Calculated properties

Mg2Rh2Zn (space group P4/mbm) by r2SCAN meta-GGA -> optical dielectric constant (real part, 633 nm) -1.8, absorptive part ε_2 of the complex permittivity for 633 nm light 16
LaPt6B2 (space group P6/mmm, #191) by r2SCAN meta-GGA -> optical dielectric constant (real part, 633 nm) 7.0, absorptive part ε_2 of the complex permittivity for 633 nm light 16